Task: estimate the r2SCAN result for Ba2AgAl3Sn4 in No. 115.
Answer: nearest neighbours (Al–Sn) 2.72 Å, nearest neighbours (Ag–Sn) 2.87 Å and nearest neighbours (Ba–Ag) 3.66 Å

Task: estimate the r2SCAN + SOC result for ordered ZrI0.5Cl2.5 in No. 38.
Answer: valence spin splitting 0.00 meV and conduction spin splitting 0.00 meV

Q: What does r2SCAN give for WPt9Cu2 in No. 123?
A: The states at Fermi level with spin-orbit coupling is 0.91 per eV per atom and the cohesive energy with spin-orbit coupling is 5.31 eV/atom.

Q: What does r2SCAN give for the (11-20) surface plane of K3SbSeS3 in No. 161?
A: The surface ionization energy is 4.30 eV.

Task: estimate the r2SCAN+U shifted to the HSE06 gap result for ZnFeO(AsO4) in No. 19.
Answer: onset of direct absorption at 1 per μm 3.60 eV, calculated onset above band gap 0.02 eV, onset of direct absorption at 10 per μm 3.78 eV, direct absorption at 589 nm 0.00 per μm and efficiency of an ideal solar cell 0.5 μm thick by direct absorption 0.8 %

Q: What does r2SCAN give for CaYSn2 in No. 26?
A: The bulk modulus is 55 GPa.

Q: What does HSE06 give for the (11-1) surface plane of manganese trifluoride (MnF3) in No. 15 (outermost layer F, subsurface 2 F, from the bulk band edges)?
A: The surface ionization energy is 9.43 eV.

Q: What does r2SCAN+rVV10 give for Sr2PtAs2 in No. 12?
A: The reflectance (450 nm) is 38 %, the reflectance (550 nm) is 34 %, the reflectance (633 nm) is 35 % and the reflectance (650 nm) is 34 %.

Q: What does r2SCAN give for V4Mn5Si in No. 123?
A: The field gradient Vzz (Si) is -2.20 ×10²¹ V/m² and the field gradient's asymmetry (Si) is 0.00.

Task: estimate the r2SCAN + SOC result for Nb6CoAl in No. 200.
Answer: orbital moments (spins along a, Co) 0.073 μB

Q: What does r2SCAN give for LiGdSeS in No. 160?
A: The energy above hull is 4 meV/atom, the cohesive energy is 4.76 eV/atom and the density is 5.12 g/cm³.

Task: estimate the r2SCAN result for La2Rh3CuP4 in No. 115.
Answer: volume 17.0 Å³ per atom

Q: What does r2SCAN give for BaBiGaO4 in No. 11?
A: The quadrupole coupling size (Bi) is 602 MHz, the highest NQR line (Bi) is 100 MHz, the field gradient Vzz (Ga) is -5.42 ×10²¹ V/m², the field gradient's asymmetry (Ga) is 0.14, the quadrupole coupling size (Ga) is 22.4 MHz and the highest NQR line (Ga) is 11.2 MHz.

Q: What does r2SCAN give for TiSiC2 in No. 186 (+0.75% [11-20] uniaxial strain)?
A: The energy relative to the unstrained cell is 0.604 meV/atom and the uniaxial stress, positive in tension is 2.259 GPa.

Task: estimate the r2SCAN result for MnFe2Pt in I4/mmm (remark: metallic, and in good metals electrons carry most of the heat).
Answer: bulk over shear modulus 1.92, longitudinal sound speed 4.91 km/s, transverse sound speed 2.72 km/s, mean sound speed 3.03 km/s, Debye temperature 380 K and minimum lattice thermal conductivity 1.0 W/(m K)

Q: What does HSE06 give for Li4RhOsO6 in No. 5?
A: The calculated least direct gap is 2.60 eV.

Task: estimate the r2SCAN result for ferric selenide (Fe2Se3) in No. 12.
Answer: spin polarisation at Fermi level 47 %

Task: estimate the r2SCAN result for SrAl2Se4 in No. 66.
Answer: Frohlich binding (hole) 51 meV and Frohlich binding (electron) 41 meV

Q: What does r2SCAN+rVV10 give for a neutral O vacancy in mercury(II) orthoborate (Hg3(BO3)2) in No. 167 (O-rich growth conditions)?
A: The unrelaxed formation energy is 4.98 eV and the change of net moment is 0.0 μB.

Task: estimate the r2SCAN+rVV10 result for GdInI6 in No. 5.
Answer: electrons per atom (filled shells, I 5p) 5.2 and band centre from the valence band top (filled shells, I 5p) -1.41 eV

Q: What does r2SCAN give for Cu2ZrGa in No. 225?
A: The absorption of a small sphere in water (400 to 700 nm) is 13 μm²/μm³ and the absorption of a small sphere in water (700 to 1350 nm) is 7.9 μm²/μm³.

Task: estimate the r2SCAN shifted to the HSE06 gap result for BiAlGeO5 in No. 55.
Answer: refractive index at long wavelengths 2.10, electronic permittivity 4.41, refractive index at 589 nm 2.15, birefringence at long wavelengths 0.052, birefringence at 589 nm 0.060 and Abbe number 28

Q: What does r2SCAN+rVV10 give for CaAc2TlN in No. 123?
A: The calculated band gap with spin-orbit coupling is 0.00 eV.

Q: What does r2SCAN give for CsLiRhF6 in No. 149?
A: The field gradient Vzz (Cs) is -14.7 ×10²¹ V/m², the field gradient's asymmetry (Cs) is 0.04, the quadrupole coupling size (Cs) is 1.22 MHz, the highest NQR line (Cs) is 0.261 MHz, the field gradient Vzz (Li) is 0.058 ×10²¹ V/m² and the field gradient's asymmetry (Li) is 0.44.